First-principles data

Crystal, Space group, System, Functional, Result
silver fluoride AgF, P63/mmc, positive charge carriers (holes), HSE06+SOC, highest power factor over relaxation time (300 K) 32 ×10¹⁰ W/(m K² s); highest power factor over relaxation time (600 K) 53 ×10¹⁰ W/(m K² s); highest power factor over relaxation time (900 K) 65 ×10¹⁰ W/(m K² s)
NaCu3Te2, R-3m, holes, HSE06+SOC, "highest power factor over relaxation time (with a coefficient of at least 100 microvolt per K, 600 K) 8.7 ×10¹⁰ W/(m K² s)"
lutetium gold silicide LuAuSi, P-6m2, conduction-band electrons, HSE06+SOC, highest power factor over relaxation time (300 K) 3.1 ×10¹⁰ W/(m K² s); highest power factor over relaxation time (600 K) 9.9 ×10¹⁰ W/(m K² s); highest power factor over relaxation time (900 K) 15 ×10¹⁰ W/(m K² s)
C6H18O8P2Zn, C2/c, positive charge carriers (holes), r²SCAN+SOC, highest power factor over relaxation time (300 K) 21 ×10¹⁰ W/(m K² s); highest power factor over relaxation time (600 K) 22 ×10¹⁰ W/(m K² s); highest power factor over relaxation time (900 K) 22 ×10¹⁰ W/(m K² s)
SrAlO(BO3), Pccn, conduction-band electrons, HSE06+SOC, highest power factor over relaxation time (300 K) 3.0 ×10¹⁰ W/(m K² s); highest power factor over relaxation time (600 K) 8.4 ×10¹⁰ W/(m K² s); highest power factor over relaxation time (900 K) 15 ×10¹⁰ W/(m K² s)
lutetium aluminum oxide LuAlO3, I4/mcm, conduction-band electrons, r²SCAN+SOC, highest power factor over relaxation time (300 K) 3.7 ×10¹⁰ W/(m K² s); highest power factor over relaxation time (600 K) 10 ×10¹⁰ W/(m K² s); highest power factor over relaxation time (900 K) 18 ×10¹⁰ W/(m K² s)
strontium aluminum sulfide SrAl2S4, Fddd, conduction-band electrons, r²SCAN+SOC, highest power factor over relaxation time (300 K) 7.0 ×10¹⁰ W/(m K² s); highest power factor over relaxation time (600 K) 17 ×10¹⁰ W/(m K² s); highest power factor over relaxation time (900 K) 23 ×10¹⁰ W/(m K² s)
LaBiO3, R-3, electrons, HSE06+SOC, "highest power factor over relaxation time (with a coefficient of at least 100 microvolt per K, 300 K) 5.7 ×10¹⁰ W/(m K² s)"
tetragonal CsN3, -, positive charge carriers (holes), HSE06+SOC, highest power factor over relaxation time (300 K) 23 ×10¹⁰ W/(m K² s); highest power factor over relaxation time (600 K) 27 ×10¹⁰ W/(m K² s); highest power factor over relaxation time (900 K) 25 ×10¹⁰ W/(m K² s)
layered antiperovskite Li7O2Br3, -, conduction-band electrons, HSE06+SOC, "highest power factor over relaxation time (with a coefficient of at least 100 microvolt per K, 300 K) 2.7 ×10¹⁰ W/(m K² s); highest power factor over relaxation time (with a coefficient of at least 100 microvolt per K, 600 K) 9.0 ×10¹⁰ W/(m K² s)"
NH4NaPO3F·H2O, Pc, conduction-band electrons, HSE06+SOC, highest power factor over relaxation time (300 K) 3.0 ×10¹⁰ W/(m K² s); highest power factor over relaxation time (600 K) 8.4 ×10¹⁰ W/(m K² s); highest power factor over relaxation time (900 K) 15 ×10¹⁰ W/(m K² s)
barium bismuth niobium oxide Ba2BiNbO6, R-3, positive charge carriers (holes), HSE06+SOC, highest power factor over relaxation time (300 K) 11 ×10¹⁰ W/(m K² s); highest power factor over relaxation time (600 K) 31 ×10¹⁰ W/(m K² s); highest power factor over relaxation time (900 K) 55 ×10¹⁰ W/(m K² s)